HgCN2 (P2_1/c), (001) surface plane, N-terminated, with N and C beneath, from the bulk band edges by r2SCAN+rVV10 -> conduction band minimum below the vacuum level 3.07 eV
tetragonal CuCr2O4 (I4_1/amd) by r²SCAN -> distance to the convex hull 8 meV per atom, crystal binding energy relative to isolated atoms 5.13 eV atom⁻¹, crystallographic density Dx 5.47 g/cm^3; vs lab value: density = 5.4 g/cm³ (tetragonal, 298 K)
Ca2Rh3IrGe4 (P-4m2) by r²SCAN -> first-neighbor distance r(Ir–Ge) 2.44 angstrom, first-neighbor distance r(Rh–Ge) 2.44 angstrom, first-neighbor distance r(Ca–Ge) 3.21 angstrom
MgAg12Al3 (P4/mmm) by r²SCAN -> mean ε2 over 800–2500 nm (interband only, no Drude term) 19
AgInSe2 (P3m1), (11-20) surface plane, AgInSe2-terminated, with AgInSe2 beneath by r2SCAN+rVV10 -> work function 5.09 eV
CdCrRh4Ga2 (P4/mmm) by PBEsol+DMFT -> long-time d-shell moment in the paramagnet (maximum over sites) 3.237 μ_B, largest instantaneous d-electron local moment 3.513 μ_B
ordered LiBa0.5Ca0.5As (P-3m1) by GGA-PBEsol -> lowest q = 0 optical phonon frequency ν_opt (minus sign if imaginary) 72.93 cm⁻¹
Cr2Te2BrCl (Pmm2), at 300 K by r2SCAN+rVV10 (remark: metallic, and in good metals electrons carry most of the heat; the lattice part leaves out scattering by electrons, so may be too high) -> lattice thermal conductivity along the a axis 13 W m⁻¹ K⁻¹, b-direction phonon thermal conductivity kph 6.3 W m⁻¹ K⁻¹, κL along c 1.1 W m⁻¹ K⁻¹
Hf2ZrSiS8 (P-42m) by GAM -> effective mass of electrons 0.50 mₑ
Ag3Ga2AlSe6 (I-4), (110) surface plane, terminated by 3 Se, with Ag3Ga3 beneath, from the bulk band edges by HSE06 -> E_vac − E_VBM 6.14 eV
YbMnF7 (P2_1) by r2SCAN+U -> distance to the convex hull 0.0 meV per atom, crystallographic density Dx 5.16 g/cm^3, heat of formation with spin-orbit effects included -3.256 eV atom⁻¹
LiVP2O7 (P2_1) by r2SCAN+U -> ω_max 1245 cm⁻¹, ωLO,max at Γ 1245 cm⁻¹, first moment of the normalized phonon density of states 514 cm⁻¹, Debye characteristic temperature from the first moment of the phonon spectrum 987 K, width of the widest forbidden frequency range between phonon bands 139 cm⁻¹, vibrational zero-point energy 95.7 meV per atom
SnNb3S6 (P6_3/mcm) by r²SCAN -> Fermi-level DOS including spin-orbit effects 0.29 per eV per atom
HfPt6Zn (P4/mmm) by r²SCAN -> mean Hf Bader volume 11.1 Å3, mean Pt Bader volume 17.0 Å3, mean Zn Bader volume 10.1 Å3
PdAg2Cu3Sn6 (P3m1), +2% uniaxial strain along [0001] by SCAN+rVV10 -> mean density of states in a window of roughly ±0.4 eV centred on EF 0.351 states/eV per atom
VCo2Al3 (P4/mmm) by r²SCAN -> electric field gradient Vzz at V -0.59 ×10²¹ V/m², asymmetry parameter η of the V EFG tensor 0.00, abs(CQ) for V 0.736 MHz, highest pure quadrupole resonance frequency of vanadium 0.158 MHz, electric field gradient Vzz at Co 2.51 ×10²¹ V/m², asymmetry parameter η of the Co EFG tensor 0.00